DFT results

Compound, Space group, System, Method, Result
Mn₃As₂, F4̄3m, transition: Néel, r²SCAN linear response, paramagnetic Curie temperature θ_p from linear-response theory -1892 K
FeCrBr₆, Fdd2, transition: Curie, PBE+U linear response, paramagnetic Curie temperature θ_p from linear-response theory -107 K
LiMnAs, P4/nmm, -, r²SCAN linear response, paramagnetic Curie temperature θ_p from linear-response theory -2201 K
Na₂CoN, P4/mmm, -, r²SCAN linear response, paramagnetic Curie temperature θ_p from linear-response theory -1261 K; magnon velocity v_m calculated by the linear-response method 327.4 km s⁻¹; mean-field Néel temperature T_N from linear-response theory 1501 K
Cs₂CoVCl₆, P3̄m1, transition: Néel, r²SCAN linear response, paramagnetic Curie temperature θ_p from linear-response theory -397 K; magnon bandwidth from linear-response theory 90 meV; magnon velocity v_m calculated by the linear-response method 39.1 km s⁻¹
CaMn₂As₂, I4/mmm, transition: Néel, r²SCAN linear response, paramagnetic Curie temperature θ_p from linear-response theory -2844 K
TiReF₈, Cmmm, transition: Néel, r²SCAN linear response, paramagnetic Curie temperature θ_p from linear-response theory -61 K; magnon bandwidth from linear-response theory 10 meV; magnon velocity v_m calculated by the linear-response method 6.1 km s⁻¹
Mn₇Bi₈, P3̄m1, transition: Curie, PBE linear response, paramagnetic Curie temperature θ_p from linear-response theory 726 K; magnon bandwidth from linear-response theory 170 meV
MnFeVTe₃, R3m, transition: Néel, r²SCAN linear response, paramagnetic Curie temperature θ_p from linear-response theory -304 K; magnon bandwidth from linear-response theory 61 meV; magnon velocity v_m calculated by the linear-response method 17.1 km s⁻¹
K₃Ca₂MnBi₃, P4/nmm, transition: Néel, r²SCAN linear response, paramagnetic Curie temperature θ_p from linear-response theory -708 K; magnon bandwidth from linear-response theory 47 meV
Ca2Mn2SnGe, P4mm, transition: Néel, r²SCAN linear response, paramagnetic Curie temperature θ_p from linear-response theory -1690 K